Simulation summary

When ZnO (P63mc) is measured, the electron mass is 0.28 m_e (single crystal, in the basal plane, bare mass, magnetic field parallel to c, cyclotron resonance). When ZnO (wurtzite, P63mc) is measured, the electron mass is 0.28 m_e (along c, 300 K). r²SCAN predicts that ZnO (Pbca) has an electron effective mass along [001] of 0.21 m_0, a me* along b of 0.22 m_0 and an electron m* (∥ a) of 0.24 m_0. SevenNet-0+D3(BJ) (machine-learned potential) predicts that weberite-type Gd₃NbO₇ (C222₁) (applied [010]–[100] shear of +1.5%) has a strain energy per atom of 0.574 meV atom⁻¹ and a σ_shear of 0.891 GPa. HSE06 predicts that Ba2CuMn(P2O7)2 (P1) has a largest absolute integrated magnetization in any Mn atomic sphere of 4.17 μ_B and a largest absolute integrated magnetization in any Cu atomic sphere of 0.79 μ_B. LDA gives Mg₃ZrAg₄ (P4/mmm) an average DOS within approximately ±0.2 eV of the Fermi level of 0.529 states/eV per atom. r²SCAN gives a neutral silicon vacancy in Ir₃Si₂ (P3̄m1) (Si-rich regime) a formation energy of 3.55 eV. r2SCAN+D3 gives lillianite Pb₃Bi₂S₆ an elastic stiffness coefficient c33 of 95.6 GPa, an elastic stiffness coefficient c44 of 8.4 GPa and an elastic stiffness coefficient c66 of 39.5 GPa. r²SCAN gives Li₇NbO₆ (R3) a Fröhlich binding energy for holes of 367 meV and an electron Fröhlich polaron binding energy of 498 meV. HSE06 predicts that PtVS₂ (R3̄m) has a largest absolute integrated magnetization in any V atomic sphere of 1.32 μ_B. r²SCAN gives In substituting for Hg (9-fold site) in Ca5Hg3 (Fmmm) (1 in 12) an average DOS within approximately ±0.4 eV of the Fermi level of 0.822 states/eV per atom. r²SCAN gives Ca2Pt4Si3Sb (P-4m2) a Sb 5p electron count per atom (filled states) of 3.5 and an EF-referenced center of mass of the occupied Sb 5p partial DOS of -4.59 eV. r2SCAN + SOC predicts that MnAlCl5 (C2/c) has a magnetic anisotropy constant K of 0.0067 MJ/m³ and an E_MAE of 0.0076 meV per magnetic atom. r2SCAN+U+rVV10 shifted to the HSE06 gap gives KSn₂VBr₈ (P1̄) a static index of refraction (electronic only) of 2.09, an ε_inf of 4.39, a n at 589 nm of 2.23, a double refraction at long wavelengths of 0.094, a birefringence at 589 nm of 0.179 and a photon energy at which the direct absorption coefficient reaches 1 μm⁻¹ of 2.28 eV. r2SCAN with HSE06 band edges predicts that an aluminum antisite on the nitrogen site in Ca₃AlN₃ (P2₁/c) (site multiplicity 4, Wyckoff letter e, coordinates 0.34 0.07 0.68) has a FWHM at room temperature of the luminescence from electron capture by a centre of charge +4 of 0.49 eV. r2SCAN+U predicts that PbMnNpO₅ (P1̄) has a site-projected magnetic moment of Mn of 3.98 μ_B. HSE06 predicts that 2H-WSe₂ (remark: the highest polar mode's) has a zone-center TO phonon frequency of 319 1/cm. r²SCAN predicts that LaZn3As3 (Pnma) has a La 5d electron count per atom (filled states) of 1.9, a La 4f electron count per atom (filled states) of 0.2, an occupied La 4f band center relative to the valence band maximum of -1.69 eV, a Zn 3d electron count per atom (filled states) of 10, an occupied Zn 3d band center relative to the valence band maximum of -7.44 eV and an As 4s electron count per atom (filled states) of 1.7. rVV10 gives ErPdSb (F4̄3m) a formation energy from the elements of -1.03 eV atom⁻¹. r2SCANh predicts that Li₂Mo₂O₅(SeO₃)₂ (Pmn2₁) has an average volume per atom of 12.9 Å³ per atom. r2SCAN, from the Fermi surface predicts that In₄SbS₈ (Cm) has a mean plasma energy ħω_p of 0.81 eV. r²SCAN predicts that BaNi₂In (P6₃/mmc) has a distance between the nearest nickel and indium atoms of 2.57 angstrom and a distance between the nearest barium and nickel atoms of 2.98 angstrom. r2SCAN+rVV10 predicts that CsPaBr₆ (R3̄m) has a principal EFG component Vzz at the Br site of 7.45 ×10²¹ V/m², a ηQ(Br) of 0.48, a modulus of the bromine nuclear quadrupole coupling e²Qq/h of 55.6 MHz and a frequency of the uppermost Br NQR line of 28.9 MHz. r2SCAN with HSE06 band edges predicts that boron replacing silicon in Mg₃Al₂Si₃O₁₂ (Ia3̄d) (remark: further charges may be stable) has a FWHM at room temperature of the luminescence from electron capture by a centre of charge 0 of 0.95 eV. GGA-PBEsol predicts that Ge (Cmmm) has a calculated band gap of 0.00 eV. r²SCAN gives Zn₂ScSbO₆ (R3) a Zn phonon band center of 169 1/cm, a Sc phonon band center of 281 1/cm, a Sb phonon band center of 243 1/cm and an O phonon band center of 446 1/cm.